Simulation summary

orthorhombic La2SrTe4 [Cmcm] was studied in r2SCAN + spin-orbit coupling, where its SOC-induced valence-band spin splitting equals 0.00 meV, its valence-band spin-splitting coefficient α equals 0.00 eV Å, its spin-orbit-induced spin splitting in the conduction band equals 0.00 meV and its spin-splitting coefficient αCB equals 0.00 eV Å.
Within r2SCAN+U, orthorhombic MnCs2P2O7 [Pnma] is found to have a DOS effective mass md* of the conduction band of 0.49 m_e, an effective conduction band density of states (300 K) of 8.6e+18 per cm³, a spacing of the two lowest conduction bands in the spin channel of the CBM of 0.43 eV, a hole DOS effective mass of 24 m_e, a Nv at room temperature of 3e+21 per cm³ and an E(VB) − E(VB−1) in the spin channel of the valence-band maximum of 0.00 eV.
Within r2SCAN with HSE06 band edges, H_i in triclinic W2Li2O7 [P-1] is found to have a no-phonon line energy for hole trapping by the defect in charge state 0 of 3.75 eV, a relaxation energy E_rel (hole capture, initial charge 0) of 1.27 eV, a luminescence band maximum for radiative capture of a hole by the defect with charge 0 of 2.48 eV and an emission bandwidth at room temperature for hole capture by a center of charge 0 of 0.75 eV.
Within r2SCAN+U, the (10-1) face of triclinic Co2B2O5 [P-1] (O-terminated, with CoB beneath) is found to have a depth of empty surface states below the conduction band minimum of 0.21 eV and an average surface stress (fxx + fyy)/2 (positive in tension) of 0.9 N/m.
monoclinic Ge2P2S6 [P21/c] was studied in DFT-r2SCAN, where its √⟨u_a²⟩ of Ge at 298 K equals 0.122 Å, its rms displacement u_rms of Ge along [010] at T = 298 K equals 0.149 Å, its Ge c-axis RMS displacement at 298 K equals 0.149 Å, its √⟨u_a²⟩ of P at 298 K equals 0.093 Å, its rms displacement u_rms of P along [010] at T = 298 K equals 0.118 Å and its P c-axis RMS displacement at 298 K equals 0.110 Å.
tetragonal InGaP2(100) [zincblende (110)] grown on tetragonal InGaAs2(100) [zincblende (110)] was studied in r2SCAN+rVV10 (remark: not checked against measurements), where its valence-band edge of the film above that of the substrate equals -0.47 eV and its conduction-band edge of the film above that of the substrate equals 0.68 eV.
orthorhombic Cd3Ho [Cmcm] was studied in DFT-r2SCAN, where its highest phonon energy ħω_max equals 18 meV.
β-In0.25Ga1.75O3/β-Al1.5In0.5O3 on β-Ga2O3(−201) was studied in a dielectric-dependent hybrid + spin-orbit coupling (remark: this method failed a lab check: barrier for holes), where its valence-band edge of the first layer above that of the second layer equals 0.200 eV.